Fr<sub>2</sub>NaMgF<sub>6</sub> (#225) was studied in DFT (r2SCAN), where its formation enthalpy equals -2.89 eV/atom. Within HSE06+D3, CdMoTeO<sub>6</sub> (#113) (remark: D3 may have made this false) is found to have a formation enthalpy of -1.49 eV/atom.